crystal; symmetry; case; theory; remark; result
Ni2HTeO6; #1; -; r2SCAN+U; -; "hole mass (at 14° from [10−1]) 2.0 m_e; hole mass (at 14° from the normal to the ac plane) 5.3 m_e; hole mass (at 12° from [111]) 7.8 m_e"
Cu2SbF8; #12; -; DFT-r2SCAN; -; site moments (Cu) 0.43 μB
In0.125Al0.125Ga0.75As0.375Sb0.625/In0.375Al0.25Ga0.375P0.75Sb0.25 grown on InP(001); -; -; HSE06 with spin–orbit coupling; -; "electron barrier from the first layer into the second 0.153 eV; hole barrier from the first layer into the second 0.568 eV; computed first layer's gap 0.686 eV; computed second layer's gap 1.407 eV"
BaUTiO6; #14; -; DFT-r2SCAN; -; "hole mass (along b) 1.2 m_e; hole mass (at 3° from the normal to the ab plane) 2.2 m_e; hole mass (at 3° from a) 2.3 m_e"
Y3RuGa3Sn2; #189; -; DFT-r2SCAN; -; bulk modulus 78 GPa
K2PdS2; #71; n-type carriers; HSE06 with spin–orbit coupling; -; "Seebeck coefficient at 600 K (doping 1e+18 per cm³) -694 μV/K; Seebeck coefficient at 600 K (doping 1e+19 per cm³) -496 μV/K; Seebeck coefficient at 600 K (doping 1e+20 per cm³) -298 μV/K; Seebeck coefficient at 600 K (doping 1e+21 per cm³) -108 μV/K"
CuNiMnSe4; #74; -; DFT-r2SCAN; -; "resistivity times mean free path along worst axis 28.7 ×10⁻¹⁶ Ω m²; spin polarisation of current 90 %"
Zr3NbC4; R-3m; -; DFT-r2SCAN; -; "mean on site force constant (Zr) 277 N/m; mean on site force constant (Nb) 202 N/m; mean on site force constant (C) 207 N/m"
Hf2Pd2AlBi; #122; -; r2SCAN with spin–orbit coupling; The undoped crystal's own electrons and holes change the coefficient by 10 μV/K or more up to 10¹⁹ per cm³ at 600 K and up to 10²⁰ at 900 K, and the second set's often at heavier doping and lower temperature too. Those values, of which some even have their sign reversed, hang on the gap, and on giving electrons and holes the same relaxation time. HSE06 gives these bands a gap of 0.56 eV; "undoped Seebeck coefficient (300 K) -174 μV/K; undoped Seebeck coefficient (600 K) -103 μV/K; undoped Seebeck coefficient (900 K) -94 μV/K"
Sr2Pd6BP; R-3m; -; DFT-r2SCAN; -; "plasma frequency 2.87 eV; rms Fermi velocity 3.49 ×10⁵ m/s; resistivity times mean free path 22.7 ×10⁻¹⁶ Ω m²; lowest plasma frequency 2.67 eV; highest plasma frequency 3.23 eV; resistivity times mean free path along best axis 18.0 ×10⁻¹⁶ Ω m²"
BaCr2TiO6; #63; -; r2SCAN+U; -; net moment 0.00 μB per atom
RbC2N2Br; #12; -2.25% equibiaxial strain in (001), other strain components zero; DFT-PBEsol; -; "lowest optical phonon at the zone centre (negative if imaginary) -82.49 cm⁻¹; mean electronic relative permittivity 2.331; long-wavelength refractive index (mean over directions) 1.527"
Sr2CN2I2; #12; -; PET-OMAD-S (machine-learned potential); -; volume 27.7 Å³ per atom
LaCuSi2; Cmcm; -; DFT-r2SCAN; -; "states at the Fermi level per eV per atom of its element (La 5d) 0.31; states at the Fermi level per eV per atom of its element (La 4f) 0.081; states at the Fermi level per eV per atom of its element (Cu 3d) 0.089; states at the Fermi level per eV per atom of its element (Si 3p) 0.19"
SrMnAuP; #129; -; DFT-r2SCAN; -; "field gradient Vzz (Sr) -5.25 ×10²¹ V/m²; field gradient's asymmetry (Sr) 0.00; quadrupole coupling size (Sr) 38.7 MHz; highest NQR line (Sr) 6.46 MHz; field gradient Vzz (Mn) 1.96 ×10²¹ V/m²; field gradient's asymmetry (Mn) 0.00"
Ra2PoBr2; #164; -; r2SCAN+rVV10; -; "energy above hull 27 meV/atom; cohesive energy 3.93 eV/atom; density 6.21 g/cm³; formation energy with spin-orbit coupling -2.141 eV/atom"